crystal & symmetry & method & distance to the convex hull [meV per atom] & cohesive energy [eV atom⁻¹] & theoretical density [g/cm³] & formation energy with SOC [eV atom⁻¹] \\
\hline
Pa(SO$_4$)$_2$F & P$\bar{3}$m1, no. 164 & r²SCAN & 0.0 & 5.18 & 5.04 & -2.196 \\